alpha-quartz silica, carbon at the silicon position paired with an oxygen interstitial | HSE | (0/+) thermodynamic transition level above the valence band edge: 1.72 eV | (0/+) thermodynamic transition level below the conduction band edge: 6.06 eV
a-Al–Mg–O (28.6 at.% Al, 14.3 at.% Mg and 57.1 at.% O), niobium at the aluminum position, mean across sites | r²SCAN (remark: the same calculation in HSE06 failed its lab check; a learned potential made the glass) | (+/2+) thermodynamic transition level above the valence band edge: 2.31 eV | (0/+) thermodynamic transition level above the valence band edge: 3.13 eV | (−/0) thermodynamic transition level above the valence band edge: 3.88 eV
breyite (CaSiO3) (space group P-1), P on Si's site, site 2i at 0.27 0.77 0.98 | r2SCAN with HSE06 band edges (remark: further charges may be stable) | (−/+) thermodynamic transition level above the valence band edge: 5.00 eV | (−/+) thermodynamic transition level below the conduction band edge: 1.59 eV
β-silicon nitride (space group P6₃/m, #176), boron at the silicon position paired with boron at the silicon position | HSE (remark: the host may rearrange around B_Si–B_Si(0)) | (−/0) thermodynamic transition level above the valence band edge: 1.61 eV | (−/0) thermodynamic transition level below the conduction band edge: 4.17 eV
Bi4Ge3O12 (space group I-43d), interstitial Bi | HSE | (+/3+) thermodynamic transition level above the valence band edge: 2.63 eV | (+/3+) thermodynamic transition level below the conduction band edge: 2.32 eV | (3−/2−) thermodynamic transition level above the valence band edge: 4.01 eV | (3−/2−) thermodynamic transition level below the conduction band edge: 0.95 eV
KErO2 (space group R-3m), C on O's site | r2SCAN with HSE06 band edges (remark: further charges may be stable; 4f levels left out) | (0/4+) thermodynamic transition level above the valence band edge: 2.12 eV | (0/4+) thermodynamic transition level below the conduction band edge: 3.52 eV | (−/0) thermodynamic transition level above the valence band edge: 3.52 eV | (−/0) thermodynamic transition level below the conduction band edge: 2.12 eV | (2−/−) thermodynamic transition level above the valence band edge: 4.32 eV | (2−/−) thermodynamic transition level below the conduction band edge: 1.32 eV
Ag₂La₂O₂TeSe (space group P4mm, #99), fluorine at the selenium position | r2SCAN with HSE06 band edges | (0/+) thermodynamic transition level above the valence band edge: 0.89 eV | (0/+) thermodynamic transition level below the conduction band edge: 1.16 eV | (−/0) thermodynamic transition level above the valence band edge: 0.90 eV | (−/0) thermodynamic transition level below the conduction band edge: 1.15 eV
BeCd₃Se₄ (space group P4̄3m, #215), selenium on the cadmium site | r2SCAN+rVV10 with HSE06 band edges | (+/2+) thermodynamic transition level above the valence band edge: 0.22 eV | (+/2+) thermodynamic transition level below the conduction band edge: 1.90 eV | (0/+) thermodynamic transition level above the valence band edge: 0.58 eV | (0/+) thermodynamic transition level below the conduction band edge: 1.54 eV | (2−/0) thermodynamic transition level above the valence band edge: 1.65 eV | (2−/0) thermodynamic transition level below the conduction band edge: 0.47 eV
a-Y–O (40 at.% Y and 60 at.% O), oxygen interstitial, mean across sites | HSE (remark: this method failed its lab check; a learned potential made the glass; the carrier often lies away from the defect) | (0/+) thermodynamic transition level above the valence band edge: 0.98 eV | (0/+) thermodynamic transition level below the conduction band edge: 4.21 eV
Sn₂Ba₃ (space group P4₃2₁2, #96), carbon at the tin position | HSE | (0/+) thermodynamic transition level above the valence band edge: 0.30 eV | (0/+) thermodynamic transition level below the conduction band edge: 0.45 eV
MgPSeS₂ (space group C2/m, #12), vacancy on the selenium sublattice | DD-RSH-CAM | (+/2+) thermodynamic transition level above the valence band edge: 0.49 eV | (+/2+) thermodynamic transition level below the conduction band edge: 3.59 eV | (0/+) thermodynamic transition level above the valence band edge: 0.68 eV | (0/+) thermodynamic transition level below the conduction band edge: 3.41 eV
amorphous LaAlO3, holes trapped by the film itself, mean over sites | HSE (remark: this method failed its lab check; a learned potential made the glass) | (+/2+) thermodynamic transition level above the valence band edge: 1.54 eV | (+/2+) thermodynamic transition level below the conduction band edge: 3.73 eV | (0/+) thermodynamic transition level above the valence band edge: 0.91 eV | (0/+) thermodynamic transition level below the conduction band edge: 4.36 eV | (0/2+) thermodynamic transition level above the valence band edge: 1.22 eV | (0/2+) thermodynamic transition level below the conduction band edge: 4.04 eV